Computed values

| Crystal | Space group | Case | Functional | Vacuum work function [eV] |
|---|---|---|---|---|
| lanthanum nickel ruthenium silicide LaNiRuSi<sub>2</sub> | I-4m2, no. 119 | (101) surface plane, terminated by La over Ru | DFT-r2SCAN | 2.1 |